Crystal	Space group	System	Theory	Remark	Result
amorphous Al₄₀O₆₀ (at.%)	-	interstitial C atom (Cᵢ), arithmetic mean over sites	r2SCAN meta-GGA	the same calculation in HSE06 failed its lab check; a learned potential made the glass	transition level ε(0/2+) measured from the VBM 2.39 eV; transition level ε(3-/-) measured from the VBM 3.46 eV; transition level ε(3-/0) measured from the VBM 3.30 eV
GeO	#19	-	HSE06 hybrid DFT	-	HSE06 lattice thermal conductivity in the a direction at 300 K from the phonon BTE 2.72 W m-1 K-1; HSE06 phonon thermal conductivity in the b direction at 300 K from Boltzmann transport theory 2.68 W m-1 K-1; HSE06 lattice thermal conductivity κ_lat in the c direction at 300 K from the phonon Boltzmann equation 2.86 W m-1 K-1; phonon mean-free-path at a normalised accumulated thermal conductivity of 0.5 at 300 K (Peierls–Boltzmann equation, HSE06) 17.8 nm; average lattice thermal conductivity without isotope scattering at 300 K from the Boltzmann transport equation using HSE06 2.79 W m-1 K-1; 4ph share of the total scattering rate of heat-carrying phonons at 300 K (HSE06 phonon BTE) 5.1 %
Au2Se4O11	C2/c, monoclinic	Sm substituting for Au, 4c (0.25, 0.25, 0)	r2SCAN with HSE06 band edges	-	spectral width of the emission at T = 300 K (e⁻ capture, initial q = +1) 0.53 eV
NiPt₃O₆	#65	-	GW (G₀W₀@r2SCAN)	-	QP weight at the VBM 0.72; CBM quasiparticle weight Z 0.69
Sc₇Cl₁₀	#12	-	r2SCAN meta-GGA	-	spontaneous magnetization 0.014 T
TaNbMn₂	#123	-	r2SCAN meta-GGA	-	average net Bader charge per Ta atom 0.68 e; average net Bader charge per Nb atom 0.79 e; average net Bader charge per Mn atom -0.74 e
C₂₀H₂₄Cl₄N₆Zn₂	#2	-	r2SCAN+rVV10	-	principal EFG component V_zz at the Zn site 4.60 ×10²¹ V/m²; asymmetry parameter η of the Zn EFG tensor 0.33; magnitude of C_Q(Zn) 13.6 MHz; highest nuclear quadrupole resonance frequency of zinc 3.99 MHz
Au₄BiSb	#216	-	r2SCAN meta-GGA	-	λ at the reflectance dip 610 nm; reflectivity at the dip 50 %
Ti₂FePtSb₂	#122	-	r2SCAN meta-GGA	-	energy above the convex hull 0.0 meV atom⁻¹; cohesive energy 4.83 eV per atom; crystallographic density D_x 8.93 g/cc; formation energy per atom including spin-orbit coupling -0.686 eV per atom
Cu₃Al	#71	using the Au₃Al cell parameters	DFT (PBEsol)	-	average nearest-neighbor distance 2.765 angstrom; average of the 12 shortest interatomic distances from the Cu site 2.871 angstrom
RbBr	-	Br migration by the vacancy mechanism, rock-salt, charge +1	RPA+ on HSE06's orbitals	-	hopping barrier ΔE_m for the shortest site-to-site jump (4.90 Å) 0.68 eV
HfTiMn	Imma	-	r2SCAN meta-GGA	-	spontaneous magnetization 0.22 T; electron spin polarisation at ε_F -41 %
Mg₂Pd₃Ga₂	#12	-	r2SCAN meta-GGA	-	Pd 4d partial density of states at the Fermi level per eV per Pd atom 0.14; Ga 4s partial density of states at the Fermi level per eV per Ga atom 0.057; Ga 4p partial density of states at the Fermi level per eV per Ga atom 0.40
Na5CuAs2	P63/mmc	-	r2SCAN shifted to the HSE06 gap	-	refractive index at 589 nm (E ⊥ c) 2.82; refractive index n in the crystallographic c direction at λ = 589 nm 4.27
ZrTi₂AuN	#123	-	r2SCAN meta-GGA	-	crystallographic density D_x 8.68 g/cc
ε-VO(PO₄)	#9	at 300 kelvin	r2SCAN meta-GGA	-	median group velocity of heat-carrying phonons along the direction of lowest thermal conductivity 2.0 km s⁻¹; median τ_ph (heat carriers, lowest-κ direction) 4.4 ps
NbOF₃	#63	at 300 kelvin	r2SCAN+rVV10	-	phononic part of the thermal conductivity for heat flow along the crystallographic a axis 1.3 W m-1 K-1; κ_L,b 5.5 W m-1 K-1; κ_lat (c axis) 7.0 W m-1 K-1
SrSb3Te6	P21/m	-	r2SCAN+rVV10	-	n(Sb 5s) per atom summed over filled states 1.9; DOS-weighted average of E − E_F over occupied Sb 5s states -8.83 eV; n(Sb 5p) per atom summed over filled states 2.7; n(Te 5s) per atom summed over filled states 1.9; DOS-weighted average of E − E_F over occupied Te 5s states -10.74 eV; n(Te 5p) per atom summed over filled states 4.4
HfZr2TaN4	P2/m	-	r2SCAN meta-GGA	-	elastic constant C46 60.9 GPa
Na₃Mn₂SbO₆	#12	-	r2SCAN+U	-	ΔH_f -1.97 eV per atom
K2PdNiH6	P-3m1	-	DFT (PBEsol)	without LO-TO splitting	ω_max(Γ) 1515 cm^-1
Y₂AlVO₆	#14	-	r2SCAN+U	-	square root of the per-axis mean-square displacement (MSD) of Y at 298 K 0.064 angstrom; square root of the per-axis mean-square displacement (MSD) of Al at 298 K 0.058 angstrom; square root of the per-axis mean-square displacement (MSD) of V at 298 K 0.054 angstrom; square root of the per-axis mean-square displacement (MSD) of O at 298 K 0.070 angstrom
HfZr3O8	P-1	electrons	HSE06 with spin–orbit coupling	-	thermopower at 600 K for a doping level of 1e+18 cm⁻³ -685 uV/K; thermopower at 600 K for a doping level of 1e+19 cm⁻³ -487 uV/K; thermopower at 600 K for a doping level of 1e+20 cm⁻³ -291 uV/K; thermopower at 600 K for a doping level of 1e+21 cm⁻³ -117 uV/K
ZnInGaO₄	#160	interstitial F atom (Fᵢ), at the defect's most favorable μ limit	r2SCAN with HSE06 band edges	further charges may be stable	formation energy at the VBM for charge state 0 3.28 eV; formation energy at the VBM for charge state -1 4.32 eV